Computed values

Calculations on Sc2BiTe (R-3m) (gap: HSE06, wavelength: 365, period: 100, width: 30, height: 150) with an index that was given by hand (remark: with an index that was given by hand) yield a polarization extinction ratio (PER) of the wire grid at 365 nm of 32.3 dB, a pass-axis transmittance of the wire grid at 365 nm of 66 %, a film RI at 365 nm of 2.65 and an extinction coefficient κ of the film at a wavelength of 365 nm of 2.83.